DFT results

Crystal	Symmetry	Method	Spectral bandwidth of optical hyperbolicity [eV]	C*	L* value	a* value	b*	Lowest of the three principal plasma energies [eV]
Y12Co6Bi	Im-3, No. 204	r2SCAN	0.00	2	77	0.00	-2	1.17